Calculated properties

With DFT-PBEsol, we obtain for MgTiAuCu [F-43m] a cell volume V of 248.7 Å³, a number of atoms in the cell of 16 and a volume per atom of 15.54 Å³.
With DFT-r2SCAN, we obtain for Na4CaCl6 [Cmcm] a cell volume V (Z = 4) of 1009 Å³.
Calculations on ZrIrAs [P4/nmm] with HISS yield a cell volume V (Z = 2) of 117.5 Å³.
With PET-MAD-S 1.6 (machine-learned potential), we obtain for V3Rh5 [Amm2] a cell volume V of 215.7 Å³ and a number of atoms in the cell of 16.
Calculations on Ge2BiInTe5 [Cm] with MACE-MPA-0 (machine-learned potential) yield a cell volume V (Z = 2) of 599.9 Å³.
Calculations on CoNiCuAl3 [Cmcm] with DFT-r2SCAN yield a cell volume V of 292.1 Å³, a number of atoms in the cell of 24 and a volume per atom of 12.17 Å³.
Calculations on C12H16Br2CuN2O3 [P-1] with r2SCAN+rVV10 yield a cell volume V (Z = 2) of 764.6 Å³.
With DFT-r2SCAN, we obtain for AgAuZnSiTe4 [I-4] a cell volume V (Z = 2) of 473.9 Å³.
With DFT-r2SCAN, we obtain for Hg3Cd3SSe5 [P3m1] a cell volume V of 344.7 Å³, a number of atoms in the cell of 12 and a volume per atom of 28.73 Å³.
With TM, we obtain for Sc4InAl [P-6m2] a cell volume V of 131.0 Å³, a number of formula units Z of 1 and a volume per atom of 21.84 Å³.
With r2SCAN+U, we obtain for Cr(SO4)F [C2/c] a cell volume V of 320.3 Å³ and a number of formula units Z of 4.
Calculations on Cu2ZnSnSe4 [I-42m] with WC yield a cell volume V (16 atoms) of 374.3 Å³.
Calculations on YCoZn4 [F-43m] with r2SCAN+rVV10 yield a cell volume V of 360.7 Å³ and a number of formula units Z of 4.
With DFT-r2SCAN, we obtain for ordered Ba0.25Sr0.75S [I4/mmm] a cell volume V (16 atoms) of 465.3 Å³.
Calculations on ZrTi3Ag4In4 [P-43m] with PET-MAD-S 1.6 (machine-learned potential) yield a cell volume V of 257.8 Å³ and a number of formula units Z of 1.
With DFT-HSE06, we obtain for MgPt2Cd [I4/mmm] a cell volume V of 130.7 Å³, a number of formula units Z of 2 and a volume per atom of 16.34 Å³.
With PET-OMat-S (machine-learned potential), we obtain for Mg3Hg3S4Se2 [P4mm] a cell volume V of 252.9 Å³, a number of formula units Z of 1 and a volume per atom of 21.08 Å³.
Calculations on La3InO6 [Ia-3] with DFT-r2SCAN yield a cell volume V (80 atoms) of 1362 Å³ and a volume per atom of 17.03 Å³.
With DFT-PBEsol, we obtain for CoFe6Ni7 [P4/mmm] a cell volume V of 149.7 Å³, a number of formula units Z of 1 and a volume per atom of 10.69 Å³.
With DFT-r2SCAN, we obtain for Lu2S3 (lutetium(III) sulfide) [Pnma] a cell volume V of 406.2 Å³ and a number of atoms in the cell of 20.
Calculations on Sc2PbC MAX phase with DFT-r2SCAN yield a cell volume V of 150.2 Å³ and a number of atoms in the cell of 8.
With DFT-r2SCAN, we obtain for W3Mo3Al2 [Pmm2] a cell volume V (8 atoms) of 121.9 Å³ and a volume per atom of 15.24 Å³.
Calculations on KNa2Au3C6 [C2/m] with SOGGA yield a cell volume V (24 atoms) of 472.5 Å³ and a volume per atom of 19.69 Å³.
With DFT-PBEsol, we obtain for Mg2CdZnS4 [P-4m2] a cell volume V of 177.5 Å³ and a number of atoms in the cell of 8.
Calculations on K2ScBO4 [F-43m] with DFT-PBEsol yield a cell volume V of 481.1 Å³, a number of formula units Z of 4 and a volume per atom of 15.03 Å³.
With DFT-PBEsol, we obtain for Cu6SnWSe4S4 [Imm2] a cell volume V of 656.9 Å³, a number of atoms in the cell of 32 and a volume per atom of 20.53 Å³.
Calculations on WPt6Ag [P4/mmm] with DFT-r2SCAN yield a cell volume V (8 atoms) of 123.5 Å³.
Calculations on Sr2ZrTiO6 [Fm-3m] with DFT-PBEsol yield a cell volume V (40 atoms) of 516.6 Å³.
Calculations on ZnBe4S2Se3 [Imm2] with PET-MAD-S 1.6 (machine-learned potential) yield a cell volume V of 340.6 Å³ and a number of formula units Z of 2.
With r2SCAN+D3(BJ), we obtain for Pt3S5O [R3] a cell volume V (hexagonal axes, 27 atoms) of 470.5 Å³ and a volume per atom of 17.43 Å³.
Calculations on B20 nickel monosilicide with DFT (LDA) yield a cell volume V of 87.34 Å³, a number of atoms in the cell of 8 and a volume per atom of 10.92 Å³.
With PBEsol+U, we obtain for Mg2Sc6O [Fm-3m] a cell volume V of 730.7 Å³ and a number of formula units Z of 4.